Computed values

Crystal; Symmetry; System; Method; Remark; Result
SrPdCu2 intermetallic; No. 59; -; r²SCAN; -; E_f -0.25 eV atom⁻¹
K4P3; Cmcm; -; r2SCAN+SOC; The undoped crystal's own electrons and holes change the coefficient by 10 μV/K or more up to 10²¹ per cm³ at 300 K, up to 10²¹ at 600 K and up to 10²¹ at 900 K, and the second set's often at heavier doping and lower temperature too. Those values, of which some even have their sign reversed, hang on the overlap, and on giving electrons and holes the same relaxation time. r2SCAN can close a real gap. HSE06 gives these bands no gap; "Seebeck coefficient Sa of the undoped material at 300 K -4 μV K⁻¹; Seebeck coefficient Sa of the undoped material at 600 K -8 μV K⁻¹; Seebeck coefficient Sa of the undoped material at 900 K -11 μV K⁻¹; b-axis Seebeck coefficient αb (undoped, T = 300 K) -26 μV K⁻¹; b-axis Seebeck coefficient αb (undoped, T = 600 K) -53 μV K⁻¹"
thallium vanadium sulfide TlV5S8; No. 8; -; r²SCAN; -; "S a-axis RMS displacement at 298 K 0.081 Å; b-axis RMS displacement of S at 298 K 0.078 Å; rms displacement of S along c at 298 K 0.084 Å"
Ca2Au2Zn3 intermetallic; No. 12; -; r²SCAN; -; "elastic stiffness constant C44 41.4 GPa; elastic stiffness constant C55 21.4 GPa; elastic stiffness constant C66 24.1 GPa; elastic stiffness constant C15 2.3 GPa; elastic stiffness constant C25 -2.5 GPa; elastic stiffness constant C35 8.4 GPa"
Fe4PdNi7 intermetallic; No. 2; neutral Ni antisite on the Fe site (Ni_Fe) (next to 3 Fe, 8 Ni and 1 Pd), 24 atoms per supercell, pure elements as reference; HSE06; doubtful: it includes the strain energy of another functional's geometry; energy of formation -0.31 eV
Sn(100) on top of SrHfO3(001); -; -; r2SCAN+rVV10; this method failed a lab check: work of separation; W_sep 0.867 J/m^2
Fe7Co; R-3m; -; EAM (force field); -; bulk modulus 175 GPa
C3AsN3F8; No. 15; -; HSE06+D3; -; "computed min. direct gap 6.27 eV; bandgap calculated with spin–orbit coupling (SOC) 6.27 eV; crystallographic density Dx 2.51 g/cm³; energy above the convex hull of competing phases 139 meV atom⁻¹"
potassium promethium yttrium telluride K3PmY2Te6; No. 12; -; r2SCAN+rVV10; 4f levels left out; "E_hull 1 meV atom⁻¹; crystallographic density Dx 4.71 g/cm³; formation energy E_f calculated with spin–orbit coupling (SOC) -1.655 eV atom⁻¹"
Cu0.5Ag1.5ZnSiS4; No. 7; chemically disordered alloy; HSE06; -; "bandgap calculated with spin–orbit coupling (SOC) 2.91 eV; computed min. direct gap 3.03 eV; computed Eg bowing factor 0.41 eV"
zinc monoantimonide; No. 2; -; r2SCAN+rVV10; -; "reflectance (λ = 450 nm) 49 %; reflectance (λ = 550 nm) 46 %; reflectance (λ = 633 nm) 46 %; reflectance (λ = 650 nm) 46 %"
W2MnRh9; P4/mmm; -; r²SCAN; -; "plasma frequency 4.98 eV; vF,rms 4.91 ×10⁵ m/s; ρ0 × λ 10.2 ×10⁻¹⁶ Ω m²; lowest plasma frequency ωp 4.07 eV; highest plasma frequency ωp in any direction 5.37 eV; ρλ along the most favorable axis 8.72 ×10⁻¹⁶ Ω m²"
strontium zinc aluminum germanide Sr2Zn4AlGe3; No. 115; -; r²SCAN; -; "4p orbital population per Ge atom (occupied states) 3.9; germanium 4p band centre (filled states only, Fermi level at zero) -2.89 eV"
single-layer WSSe (S side down) in contact with Ti(11-20); -; -; r2SCAN+rVV10 with HSE06 band edges; "the sheet didn't stay whole; this method failed a lab check: a barrier's change between two contacts, against spectra"; "n-type barrier height 0.849 eV; p-type barrier height 1.081 eV"
Y2Al3Sn4 intermetallic; No. 64; -; r²SCAN; -; "unscreened free-electron (Drude) plasma energy 3.77 eV; minimum Drude plasma frequency over polarization directions 1.68 eV; lowest plasmon excitation energy 13.90 eV; −Re(ε)/Im(ε) at a wavelength of 633 nm 0.19; solar absorptance of an opaque sample 33 %; daylight transmission at 10 nm thickness 13 %"
melt-quenched amorphous SiO2-Al2O3-SrO (molar ratio 75.7:8.1:16.2); -; -; r2SCAN+rVV10; a learned potential made the glass; mass density ρm 2.68 g/cm³
Ca3In3Ga intermetallic; No. 12; -; r²SCAN; -; "minimum In–Ga interatomic distance 2.75 Å; closest In–In contact distance 2.98 Å; minimum Ca–In interatomic distance 3.23 Å; minimum Ca–Ga interatomic distance 3.26 Å"
GeF3; No. 225; -; r2SCAN+SOC; -; "valence-band spin splitting 0.00 meV; k-linear spin-splitting coefficient of the valence band 0.00 eV Å; spin splitting ΔCB 0.00 meV; conduction band spin splitting parameter αc 0.00 eV Å"
palladium selenide Pd2Se3; No. 60; (010) surface, 9.8 Å thick layer; PET-OMAD-S (machine-learned potential); -; E_surf 0.66 J/m^2
BaMg2Bi2 intermetallic; No. 164; p-type carriers; HSE06+SOC; -; "Seebeck coefficient at 900 K and a carrier concentration of 1e+18 cm⁻³ 70 μV K⁻¹; Seebeck coefficient at 900 K and a carrier concentration of 1e+19 cm⁻³ 300 μV K⁻¹; Seebeck coefficient at 900 K and a carrier concentration of 1e+20 cm⁻³ 161 μV K⁻¹"
ordered YGa0.5Al0.5; No. 225; -; r²SCAN; -; "minimum Y–Al interatomic distance 3.11 Å; minimum Y–Ga interatomic distance 3.11 Å"
C6H8FeN8O2S2; No. 15; -; r2SCAN+rVV10; -; "elastic stiffness constant C11 50.8 GPa; elastic stiffness constant C12 25.4 GPa; elastic stiffness constant C13 14.8 GPa; elastic stiffness constant C22 26.5 GPa; elastic stiffness constant C23 16.3 GPa; elastic stiffness constant C33 29.3 GPa"
BaSrNiO4; I4mm; -; r2SCAN+U; -; "plasma frequency 1.93 eV; vF,rms 1.77 ×10⁵ m/s; ρ0 × λ 28.7 ×10⁻¹⁶ Ω m²; lowest plasma frequency ωp 1.21 eV; highest plasma frequency ωp in any direction 2.21 eV; ρλ along the most favorable axis 24.9 ×10⁻¹⁶ Ω m²"
In3AlSbAs3; No. 25; under 2 GPa; HSE06; -; lowest optical phonon frequency at Γ (imaginary shown as negative) 45.05 1/cm